First-principles data

r2SCAN run on Pa2Ba3As2O5 (I4/mmm) finished: per-atom electron population of the occupied Ba(5p) states = 5.9, mean energy of the filled barium 5p states measured from the valence band edge = -13.17 eV, per-atom electron population of the occupied Pa(6d) states = 1.8, mean energy of the filled protactinium 6d states measured from the valence band edge = -4.88 eV, per-atom electron population of the occupied Pa(5f) states = 1.5, mean energy of the filled protactinium 5f states measured from the valence band edge = -3.51 eV
r2SCAN run on Au2RuMg8 (Immm) finished: per-atom electron population of the occupied Ru(4d) states = 8.2, centre of gravity of the occupied Ru 4d states with respect to the Fermi energy = -1.50 eV, per-atom electron population of the occupied Au(5d) states = 9.8, centre of gravity of the occupied Au 5d states with respect to the Fermi energy = -5.27 eV
r2SCAN run on SnNiGd (Pnma) finished: per-atom electron population of the occupied Gd(5d) states = 2.2, centre of gravity of the occupied Gd 5d states with respect to the Fermi energy = -2.31 eV, per-atom electron population of the occupied Gd(4f) states = 7.1, centre of gravity of the occupied Gd 4f states with respect to the Fermi energy = -5.27 eV, per-atom electron population of the occupied Ni(3d) states = 8.9, centre of gravity of the occupied Ni 3d states with respect to the Fermi energy = -1.65 eV
r2SCAN+U+rVV10 run on MoFrCl6 (C2/c) finished: per-atom electron population of the occupied Mo(4d) states = 4.4, per-atom electron population of the occupied Cl(3p) states = 5.4, mean energy of the filled chlorine 3p states measured from the valence band edge = -2.14 eV
r2SCAN run on PdCo2Y6 (Immm) finished: per-atom electron population of the occupied Y(4d) states = 2.1, centre of gravity of the occupied Y 4d states with respect to the Fermi energy = -1.49 eV, per-atom electron population of the occupied Co(3d) states = 7.9, centre of gravity of the occupied Co 3d states with respect to the Fermi energy = -1.80 eV, per-atom electron population of the occupied Pd(4d) states = 9.3, centre of gravity of the occupied Pd 4d states with respect to the Fermi energy = -3.27 eV
r2SCAN+U run on CuPt3O6 (Cmmm) finished: per-atom electron population of the occupied Cu(3d) states = 9.3, centre of gravity of the occupied Cu 3d states with respect to the Fermi energy = -4.00 eV, per-atom electron population of the occupied Pt(5d) states = 7.8, centre of gravity of the occupied Pt 5d states with respect to the Fermi energy = -4.07 eV, per-atom electron population of the occupied O(2p) states = 4.9, centre of gravity of the occupied O 2p states with respect to the Fermi energy = -5.24 eV
r2SCAN+rVV10 run on Y3LaSe4 (Pm-3m) finished: per-atom electron population of the occupied La(5d) states = 2.3, per-atom electron population of the occupied La(4f) states = 0.2, centre of gravity of the occupied La 4f states with respect to the Fermi energy = -2.46 eV, per-atom electron population of the occupied Y(4d) states = 2.1, per-atom electron population of the occupied Se(4p) states = 4.5, centre of gravity of the occupied Se 4p states with respect to the Fermi energy = -5.07 eV
r2SCAN run on EuCs2F5 (C2/m) finished: per-atom electron population of the occupied F(2p) states = 5.6, mean energy of the filled fluorine 2p states measured from the valence band edge = -2.46 eV